First-principles data

We ran PBEsol on YGe2 (space group I4/mmm, tetragonal) and found that its enthalpy of formation is -0.46 eV per atom. When Ag8TiZrSc2 (space group I4/mmm, tetragonal) is calculated with AM05 (remark: doubtful: it includes the strain energy of another functional's geometry), the enthalpy of formation is -0.17 eV per atom. When RbBa2SbO (space group P4/mmm) is calculated with PBEsol+D3 (remark: doubtful: it includes the strain energy of another functional's geometry), the enthalpy of formation is -1.65 eV per atom. We ran r²SCAN+rVV10 on C35H38O5 (space group P1, triclinic) and found that its enthalpy of formation is -0.16 eV per atom. When GaNi9Ge2 (space group P-3m1, trigonal) is calculated with HSE06 (remark: doubtful), the enthalpy of formation is -0.32 eV per atom. When TaCrW2C3 (space group R3m) is calculated with r2SCAN, the enthalpy of formation is -0.08 eV per atom. When CaZn7O16 (space group R-3, rhombohedral) is calculated with r²SCANh, the enthalpy of formation is -1.03 eV per atom. When MoZrN (space group P4/nmm, tetragonal) is calculated with optB88-vdW, the enthalpy of formation is -1.33 eV per atom.